Simulation summary

Co9AgCu2 (P-1), P-1 order with 50% unlike pairs | r2SCAN meta-GGA | electronic density of states near the Fermi level (within about 0.4 eV): 0.800 states/eV per atom | spin polarisation near the Fermi level: -68.21 % | maximum local spin moment: 1.982 μB
Ir3Ca2O8 (No. 12) | HSE06 hybrid DFT | maximum magnitude of the atomic-sphere moment μ(Ir): 0.47 μB | maximum magnitude of the atomic-sphere moment μ(O): 0.20 μB
TiSrGe2O7 (No. 5), hole-type charge carriers | HSE06 with spin–orbit coupling | 900 K Seebeck coefficient when doped to 1e+18 carriers per cubic centimeter: 826 μV K⁻¹ | 900 K Seebeck coefficient when doped to 1e+19 carriers per cubic centimeter: 628 μV K⁻¹ | 900 K Seebeck coefficient when doped to 1e+20 carriers per cubic centimeter: 430 μV K⁻¹ | 900 K Seebeck coefficient when doped to 1e+21 carriers per cubic centimeter: 236 μV K⁻¹
Al2BeSiN4 (No. 121) | r2SCAN meta-GGA | theoretical VBM–CBM gap: 4.0 eV
Ni2Zr6N (No. 12) | r2SCAN meta-GGA | ħω_p: 2.83 eV | root-mean-square Fermi velocity: 2.76 ×10⁵ m/s | figure of merit ρ_0λ: 18.1 ×10⁻¹⁶ Ω m² | plasma frequency along the direction where it is lowest: 2.08 eV | largest principal value of ω_p: 3.47 eV | ρ × λ (best axis): 12.8 ×10⁻¹⁶ Ω m²
film of monoclinic MgV2O6(001) on tetragonal CuInSe2(110) | r2SCAN+rVV10 | ideal work of separation (W_sep): 0.545 J/m² | minimum distance across the interface d_min: 2.10 angstrom | interface dipole potential: -0.147 eV
CoP4O12 (P-1) | r2SCAN+U | 3d-projected electron count per Co site in the occupied bands: 6.7 | occupied Co 3d band center relative to the valence band maximum: -4.80 eV | 3p-projected electron count per P site in the occupied bands: 1.1 | occupied P 3p band center relative to the valence band maximum: -5.84 eV | 2p-projected electron count per O site in the occupied bands: 5.0 | occupied O 2p band center relative to the valence band maximum: -3.11 eV
C10H8N6O4Tl2 (No. 14) | r2SCAN+rVV10 shifted to the HSE06 gap | refractive index extrapolated to infinite wavelength: 1.87 | optical dielectric constant: 3.49 | refractive index at 589 nm: 1.93 | long-wavelength birefringence: 0.294 | birefringence at a wavelength of 589 nm: 0.334 | Abbe value: 18
Sn2Pt2CaBa (No. 164) | r2SCAN meta-GGA | size of the Ca NMR quadrupolar coupling C_Q: 1.38 MHz | highest NQR transition frequency for Ca: 0.295 MHz | electric field gradient (EFG) V_zz at tin nuclei: 20.8 ×10²¹ V/m² | Sn-site field-gradient asymmetry parameter: 0.00
Ag2Pd3Mg (No. 65) | r2SCAN meta-GGA | spectral reflectance R(λ) at 450 nm: 54 % | spectral reflectance R(λ) at 550 nm: 60 % | spectral reflectance R(λ) at 633 nm: 62 % | spectral reflectance R(λ) at 650 nm: 62 %
alpha-VO5S | HSE06 hybrid DFT | theoretical VBM–CBM gap: 3.4 eV
Ag2CoSc3 (No. 65) | r2SCAN meta-GGA | N_3d(E_F) of Sc in states/(eV·Sc atom): 0.72 | N_3d(E_F) of Co in states/(eV·Co atom): 0.27 | N_4d(E_F) of Ag in states/(eV·Ag atom): 0.073